Br6 Li2 Te1 [P-31m] by r²SCAN+rVV10 => monolayer ionization potential 7.20 eV, 1L electron affinity 4.33 eV, monolayer thickness excluding van der Waals radii 3.10 angstrom, monolayer strain on release from the crystal 0.2 %, repeat distance per layer in the bulk 6.29 angstrom, closest interlayer contact distance 3.90 angstrom